DFT results

Crystal; Symmetry; Method; Result
La2Ag3AlSn4; P-4m2; r²SCAN; "unit cell volume 246.3 Å³; number of formula units Z 1"
PtTiS₄; P2/m, monoclinic; r2SCAN+rVV10; "cell volume V (Z = 1) 115.9 Å³; volume per atom 19.31 Å³"
LaAu; Pnma, orthorhombic; revPBE+D3; "unit cell volume 211.0 Å³; number of formula units Z 4"
Fe₃CoPtNi; P4mm, tetragonal; SevenNet-l3i5 (machine-learned potential); "unit cell volume 73.85 Å³; number of atoms in the cell 6"
Ag3Sn5P6; I-43m; r²SCAN; volume of the conventional unit cell (Z = 4) 1305 Å³
ScTiAuGa; P4mm, tetragonal; r²SCAN; "unit-cell volume (4 atoms) 69.80 Å³; volume per atom 17.45 Å³"
TaNbTiN3; P-6m2; GGA-PBE; "unit cell volume 124.6 Å³; number of atoms in the cell 12"
ScMg4Zn5; P4/mmm; r²SCAN; "conventional cell volume (10 atoms) 175.3 Å³; volume per atom 17.53 Å³"
Ti2SnO6; P42/mnm; r²SCAN; "conventional cell volume 197.3 Å³; number of atoms in the cell 18"
MgIn; P6̄m2, hexagonal; r²SCAN; "cell volume V 47.12 Å³; number of formula units Z 1"
FrPb₂Cl₅; I4/mcm, tetragonal; r2SCAN+rVV10; "conventional cell volume 977.3 Å³; number of formula units Z 4"
SrPbAsI; Pmm2; GGA-PBE; conventional cell volume (Z = 1) 193.9 Å³
Na3RuO4; P2/c; r²SCAN; "volume of the unit cell 185.3 Å³; number of formula units Z 2; volume per atom 11.58 Å³"
ordered MoGe₀.₅Si₁.₅; P4mm, tetragonal; GGA-PBEsol; "unit-cell volume (6 atoms) 81.90 Å³; volume per atom 13.65 Å³"
LuHfIn; P4/nmm; GGA-PBEsol; "unit cell volume 145.2 Å³; number of formula units Z 2"
MgCd₂SSe₂; Imm2, orthorhombic; PET-MAD-S 1.6 (machine-learned potential); "volume of the unit cell 319.6 Å³; number of atoms in the cell 12"
(NH4)3Si4H8Cl3; P2; r2SCAN+rVV10; "unit cell volume (Z = 1) 328.8 Å³; volume per atom 10.96 Å³"
Pd₂Cu₁₃; P1̄, triclinic; MEAM (force field); "unit-cell volume (Z = 1) 179.0 Å³; volume per atom 11.94 Å³"
PdRh₂Zn; I4̄m2, tetragonal; HSE; volume of the conventional unit cell (Z = 2) 110.8 Å³
TaNiB₄; Cmmm, orthorhombic; PET-OMat-S (machine-learned potential); unit-cell volume (24 atoms) 203.7 Å³
YZr₄Ru₅; P4/mmm, tetragonal; MACE-MPA-0 (machine-learned potential); "unit cell volume 180.9 Å³; number of formula units Z 1"
Ba₃W₂O₉; R3̄c, rhombohedral; r²SCAN; "unit cell volume (hexagonal axes) 1251 Å³; number of formula units Z 6"
manganese monosulfide (MnS); Cmc2₁, orthorhombic; GGA-PBEsol; unit-cell volume (Z = 4) 154.5 Å³
BaGa₂As₂; P2₁/c, monoclinic; CHGNet 0.3.0 (machine-learned potential); unit cell volume (20 atoms) 548.2 Å³